First-principles data

With PET-OMAD-S (machine-learned potential), we obtain for B2 AlPd [Pm-3m, cubic] a mean linear thermal expansion coefficient at 300 K of 14.62 10⁻⁶/K, a mean Grüneisen parameter at 300 K of 2.467, a heat capacity at constant pressure at 300 K of 47.80 J/(mol K) and an entropy at 298.15 K of 65.16 J/(mol K).

With GGA-PBEsol, we obtain for Mo3C2P [R32, rhombohedral] a mean linear thermal expansion coefficient at 300 K of 4.637 10⁻⁶/K, a mean Grüneisen parameter at 300 K of 1.526, a heat capacity at constant pressure at 300 K of 116.16 J/(mol K) and an entropy at 298.15 K of 99.18 J/(mol K).

With PET-OMAD-S (machine-learned potential), we obtain for AlB2-type TiB2 [P6/mmm, hexagonal] a mean linear thermal expansion coefficient at 300 K of 5.488 10⁻⁶/K, a mean Grüneisen parameter at 300 K of 1.350, a heat capacity at constant pressure at 300 K of 44.46 J/(mol K) and an entropy at 298.15 K of 28.053 J/(mol K). As measured, TiB2 (P6/mmm) has a linear thermal expansion coefficient of 8 10⁻⁶/K, a heat capacity of 44.3 J/(mol K) (298 K) and a standard entropy of 28.9 J/(mol K) (298 K).

With PET-OMAD-S (machine-learned potential), we obtain for GaCu2BSe4 [I-4, tetragonal] a mean linear thermal expansion coefficient at 300 K of 7.617 10⁻⁶/K, a mean Grüneisen parameter at 300 K of 0.923, a heat capacity at constant pressure at 300 K of 180.96 J/(mol K) and an entropy at 298.15 K of 256.40 J/(mol K).